r²SCAN gives tetragonal AlIn2Se4 (I-4) a cell volume V (14 atoms) of 410.6 Å³.
GFN1-xTB (tight binding) predicts that fcc Pt has a cell volume V (4 atoms) of 69.11 Å³ and a volume per atom of 17.28 Å³.
r²SCAN+D3(BJ)-ATM+SOC predicts that orthorhombic AlHfTa (Ima2) has a cell volume V of 219.4 Å³, a number of formula units Z of 4 and a volume per atom of 18.28 Å³.
r²SCAN+rVV10 predicts that cubic K (Im-3m) has a cell volume V (2 atoms) of 149.3 Å³ and a volume per atom of 74.67 Å³.
GGA-PBEsol gives monoclinic C7Sn (Cm) a cell volume V of 164.9 Å³ and a number of formula units Z of 2.
r²SCAN+rVV10 predicts that monoclinic Ag4Au3Pd2 (Cm) has a cell volume V of 296.6 Å³ and a number of formula units Z of 2.
HSE gives cubic Cs3IO (Pm-3m) a cell volume V of 206.0 Å³ and a number of atoms in the cell of 5.
r²SCAN+rVV10 gives tetragonal S (P4_2/mnm) a cell volume V (4 atoms) of 91.73 Å³.
r²SCAN predicts that spinel N4Sn3 has a cell volume V of 738.0 Å³, a number of atoms in the cell of 56 and a volume per atom of 13.18 Å³.
r²SCAN+D3(BJ) gives CFN (P4/nmm) a cell volume V of 102.1 Å³ and a number of atoms in the cell of 6.
r²SCAN+rVV10 gives triclinic Nb2Te9 (P-1) a cell volume V (Z = 2) of 723.1 Å³.
GGA-PBE predicts that orthorhombic CErFe11Ti (Imm2) has a cell volume V (28 atoms) of 346.9 Å³.